First-principles data

La4GeI5 (C2/m, No. 12) by DFT-PBEsol → cell volume (Z = 2) 740.6 Å³, volume per atom 37.03 Å³
KSrCd4 (Imm2, No. 44) by DFT (r2SCAN) → cell volume 358.1 Å³, number of formula units Z 2
TiNi4Al5 (P4/mmm) by DFT-PBEsol → conventional cell volume 125.2 Å³, number of formula units Z 1
Ti5Ge2Bi (I4/mcm, No. 140) by DFT (r2SCAN) → conventional cell volume 554.6 Å³, number of atoms in the cell 32
Sr4MgZn3Ge4 (C2/m, No. 12) by DFT (r2SCAN) → unit-cell volume 1208 Å³, number of formula units Z 4
Ca2Pd2Ge (Fdd2, No. 43) by DFT (r2SCAN) → unit-cell volume 857.2 Å³, number of atoms in the cell 40, volume per atom 21.43 Å³
Mn3GeN2 (P63/mmc, No. 194) by SOGGA11 → volume of the unit cell 122.7 Å³, number of formula units Z 2
Ni3IrCo4 (C222, No. 21) by DFT-PBEsol (remark: doubtful: it relaxed to a cell whose proportions differ from the given one's by over 8%) → volume of the unit cell 175.1 Å³, number of atoms in the cell 16